Calculated properties

hexagonal Ti$_{5}$Si$_{3}$N (space group P6$_{3}$/mcm) | r²SCAN | resistivity times mean free path along worst axis: 27.6 ×10⁻¹⁶ Ω m²
orthorhombic YCoZn (space group Amm2) | r²SCAN | resistivity times mean free path along worst axis: 27.4 ×10⁻¹⁶ Ω m² | spin polarisation of current: -10 %
tetragonal BaSr$_{2}$CaPt (space group P4/mmm) | r²SCAN | resistivity times mean free path along worst axis: 32.7 ×10⁻¹⁶ Ω m²
tetragonal Ta$_{4}$GeSi (space group P4/mcc) | r²SCAN | resistivity times mean free path along worst axis: 19.3 ×10⁻¹⁶ Ω m²
hexagonal Y$_{2}$WIr$_{3}$ (space group P6$_{3}$/mmc) | r²SCAN | resistivity times mean free path along worst axis: 19.9 ×10⁻¹⁶ Ω m²
monoclinic SrLa$_{8}$Ir$_{4}$ (space group C2/m) | r²SCAN | resistivity times mean free path along worst axis: 48.8 ×10⁻¹⁶ Ω m²
orthorhombic La$_{4}$IrTe$_{3}$ (space group Cmmm) | r²SCAN+rVV10 | resistivity times mean free path along worst axis: 37.0 ×10⁻¹⁶ Ω m²
Li9Ge4 (space group Cmcm) | r²SCAN | resistivity times mean free path along worst axis: 28.9 ×10⁻¹⁶ Ω m²
Ti2PdN (space group P63/mmc) | r²SCAN | resistivity times mean free path along worst axis: 13.4 ×10⁻¹⁶ Ω m²
hexagonal Hf$_{2}$Ta$_{3}$Ir (space group P6$_{3}$/mmc) | r²SCAN | resistivity times mean free path along worst axis: 18.7 ×10⁻¹⁶ Ω m²
Fe2RhPd3 (space group Cmmm) | r²SCAN | resistivity times mean free path along worst axis: 14.6 ×10⁻¹⁶ Ω m² | spin polarisation of current: 64 %
orthorhombic Sc$_{2}$SbS (space group Pnma) | r²SCAN | resistivity times mean free path along worst axis: 78.6 ×10⁻¹⁶ Ω m²
SrRhPtAl5 (space group Imm2) | r²SCAN | resistivity times mean free path along worst axis: 20.1 ×10⁻¹⁶ Ω m²
tetragonal Fe$_{4}$Ir$_{2}$InSi (space group P$\bar{4}$m2) | r²SCAN | resistivity times mean free path along worst axis: 15.9 ×10⁻¹⁶ Ω m² | spin polarisation of current: 55 %
tetragonal Pt$_{12}$AuIn$_{3}$ (space group P4/mmm) | r²SCAN | resistivity times mean free path along worst axis: 14.5 ×10⁻¹⁶ Ω m²
tetragonal ScPt$_{5}$Al$_{2}$ (space group I4/mmm) | r²SCAN | resistivity times mean free path along worst axis: 25.1 ×10⁻¹⁶ Ω m²
tetragonal La$_{2}$Sc$_{4}$Sn$_{3}$O$_{2}$ (space group I4/mmm) | r²SCAN | resistivity times mean free path along worst axis: 102 ×10⁻¹⁶ Ω m² | spin polarisation of current: 47 %
rhombohedral SrAu$_{9}$Bi$_{2}$ (space group R$\bar{3}$m) | r²SCAN | resistivity times mean free path along worst axis: 21.6 ×10⁻¹⁶ Ω m²
triclinic LiPu$_{4}$F$_{10}$ (space group P$\bar{1}$) | r²SCAN+U | resistivity times mean free path along worst axis: 132 ×10⁻¹⁶ Ω m² | spin polarisation of current: 100 %
Ti3CSe3 (space group P21/m) | r²SCAN | resistivity times mean free path along worst axis: 377 ×10⁻¹⁶ Ω m²
monoclinic La$_{2}$PtGe (space group P2$_{1}$/m) | r²SCAN | resistivity times mean free path along worst axis: 99.0 ×10⁻¹⁶ Ω m²
orthorhombic Ac$_{3}$GeSe$_{2}$ (space group Immm) | r²SCAN+rVV10 | resistivity times mean free path along worst axis: 34.0 ×10⁻¹⁶ Ω m²
hexagonal TiIrGa (space group P$\bar{6}$2m) | r²SCAN | resistivity times mean free path along worst axis: 115 ×10⁻¹⁶ Ω m²
orthorhombic La$_{5}$CoSb$_{2}$ (space group Pbam) | r²SCAN+rVV10 | resistivity times mean free path along worst axis: 72.8 ×10⁻¹⁶ Ω m²